First-principles data

| Formula | Symmetry | Method | Unit-cell volume [Å³] | Number of formula units Z | Volume per atom [Å³] |
|---|---|---|---|---|---|
| LiBaP | P-6m2 | DFT (LDA) | 71.67 | 1 | 23.89 |